Computed values

dolomite CaMg(CO3)2 (space group R-3), Li on Ca's site / r2SCAN with HSE06 band edges (remark: further charges may be stable) / (-1/0) thermodynamic transition level above the valence band edge: 2.04 eV / (-1/0) thermodynamic transition level below the conduction band edge: 5.17 eV
HfEr₂S₅ (space group #62), H interstitial / HSE06 (remark: 4f levels left out) / (-1/+1) thermodynamic transition level above the valence band edge: 1.50 eV / (-1/+1) thermodynamic transition level below the conduction band edge: 0.58 eV
ThBaBr₆ (space group #51), Br self-interstitial / HSE06 / (-1/+1) thermodynamic transition level above the valence band edge: 1.30 eV / (-1/+1) thermodynamic transition level below the conduction band edge: 2.70 eV
La3CuGeS7 (space group P63), N on S's site, site 6c at 0.11 0.59 0.73 / DD-RSH-CAM (remark: further charges may be stable) / (-1/0) thermodynamic transition level above the valence band edge: 1.29 eV / (-1/0) thermodynamic transition level below the conduction band edge: 1.77 eV
β-GeS2 (space group P21/c), Al on Ge's site, site 4e at 0.17 0.69 0.78 / DD-RSH-CAM / (0/+1) thermodynamic transition level above the valence band edge: 0.96 eV / (0/+1) thermodynamic transition level below the conduction band edge: 3.43 eV / (-1/0) thermodynamic transition level above the valence band edge: 1.07 eV / (-1/0) thermodynamic transition level below the conduction band edge: 3.32 eV
low quartz (SiO₂), missing O atom paired with a missing O atom / r²SCAN (remark: v_O–v_O(+4) may not be converged; v_O–v_O(+2) may not be converged) / (+2/+4) thermodynamic transition level above the valence band edge: 1.43 eV
MgAg₂GeO₄ (space group #82), missing Mg atom / r2SCAN with HSE06 band edges / (-2/-1) thermodynamic transition level above the valence band edge: 1.68 eV / (-2/-1) thermodynamic transition level below the conduction band edge: 0.30 eV
Hg₂GeO₄ (space group #70), Ge-site Al / r2SCAN+rVV10 with HSE06 band edges (remark: further charges may be stable) / (-1/0) thermodynamic transition level above the valence band edge: 0.75 eV / (-1/0) thermodynamic transition level below the conduction band edge: 1.54 eV
SnHfSi₂O₇ (space group #5), Hf on the Sn site / r2SCAN with HSE06 band edges (remark: further charges may be stable) / (0/+2) thermodynamic transition level above the valence band edge: 3.05 eV / (0/+2) thermodynamic transition level below the conduction band edge: 1.12 eV
BaP₈ (space group #2), P-site S, site 2i at 0.1 0.38 0.67 / r2SCAN with HSE06 band edges / (0/+1) thermodynamic transition level above the valence band edge: 0.85 eV / (0/+1) thermodynamic transition level below the conduction band edge: 0.60 eV / (-1/0) thermodynamic transition level above the valence band edge: 0.90 eV / (-1/0) thermodynamic transition level below the conduction band edge: 0.55 eV
chalcopyrite ZnSiAs₂ (space group #122), H interstitial / DD-RSH-CAM / (-1/+1) thermodynamic transition level above the valence band edge: 0.90 eV / (-1/+1) thermodynamic transition level below the conduction band edge: 0.87 eV
Tl₂Rb₃I₅ (space group #12), I self-interstitial / r2SCAN+rVV10 with HSE06 band edges / (-1/0) thermodynamic transition level above the valence band edge: 1.90 eV / (-1/0) thermodynamic transition level below the conduction band edge: 1.91 eV
tungstenite (WS₂) (space group #194), S-site Cl paired with the H interstitial / HSE06 / (0/+2) thermodynamic transition level above the valence band edge: 0.39 eV / (0/+2) thermodynamic transition level below the conduction band edge: 1.12 eV / (-1/0) thermodynamic transition level above the valence band edge: 1.30 eV
theta-Al₂O₃, Al-site Hf paired with Al-site Hf / PBE0 / (+1/+2) thermodynamic transition level above the valence band edge: 5.13 eV / (0/+1) thermodynamic transition level above the valence band edge: 5.61 eV
Al₂GaP₃ (space group #9), Ga-site Mg / DD-RSH-CAM / (-1/0) thermodynamic transition level above the valence band edge: 0.08 eV / (-1/0) thermodynamic transition level below the conduction band edge: 2.36 eV
Mg₅SeS₄ (space group #139), S self-interstitial / HSE06 / (+1/+2) thermodynamic transition level above the valence band edge: 0.02 eV / (+1/+2) thermodynamic transition level below the conduction band edge: 3.49 eV / (0/+1) thermodynamic transition level above the valence band edge: 0.58 eV / (0/+1) thermodynamic transition level below the conduction band edge: 2.94 eV / (-2/0) thermodynamic transition level above the valence band edge: 3.48 eV / (-2/0) thermodynamic transition level below the conduction band edge: 0.03 eV
ZrBaN₂ (space group #129), missing N atom, site 2c at 0.25 0.25 0.68 / DD-RSH-CAM (remark: further charges may be stable) / (+1/+2) thermodynamic transition level above the valence band edge: 1.24 eV / (+1/+2) thermodynamic transition level below the conduction band edge: 1.13 eV / (0/+1) thermodynamic transition level above the valence band edge: 2.37 eV / (0/+1) thermodynamic transition level below the conduction band edge: 0.00 eV
Ca3Ti2O7 (space group Cmc21), Gd on Ca's site, site 4a at 0 0.25 0 / HSE06 (remark: further charges may be stable; 4f levels left out) / (0/+1) thermodynamic transition level above the valence band edge: 4.06 eV / (0/+1) thermodynamic transition level below the conduction band edge: 0.00 eV
Sr3Ga2P4 (space group C2/c), Mg on Ga's site / r2SCAN with HSE06 band edges / (-1/0) thermodynamic transition level above the valence band edge: 0.02 eV / (-1/0) thermodynamic transition level below the conduction band edge: 1.75 eV
CdAg₂GeS₄ (space group #31), Ag-site Sr / r2SCAN with HSE06 band edges (remark: further charges may be stable) / (0/+1) thermodynamic transition level above the valence band edge: 1.73 eV / (0/+1) thermodynamic transition level below the conduction band edge: 0.03 eV
In₄AsP₃ (space group #215), H interstitial / DD-RSH-CAM / (0/+1) thermodynamic transition level above the valence band edge: 1.18 eV / (0/+1) thermodynamic transition level below the conduction band edge: 0.00 eV
Ca₃SiO (space group #74), H interstitial / DD-RSH-CAM / (0/+1) thermodynamic transition level above the valence band edge: 0.50 eV / (0/+1) thermodynamic transition level below the conduction band edge: 0.00 eV
triclinic WO₃, O-site N, site 2i at 0.22 0.03 1.01 / r2SCAN with HSE06 band edges / (-1/+1) thermodynamic transition level above the valence band edge: 1.58 eV / (-1/+1) thermodynamic transition level below the conduction band edge: 1.39 eV
Ca₂P₂S₆ (space group #14), S-site As, site 4e at 0.27 0.69 0.95 / r2SCAN with HSE06 band edges / (+2/+3) thermodynamic transition level above the valence band edge: 0.43 eV / (+2/+3) thermodynamic transition level below the conduction band edge: 3.79 eV / (+1/+2) thermodynamic transition level above the valence band edge: 0.58 eV / (+1/+2) thermodynamic transition level below the conduction band edge: 3.64 eV / (0/+1) thermodynamic transition level above the valence band edge: 1.46 eV / (0/+1) thermodynamic transition level below the conduction band edge: 2.76 eV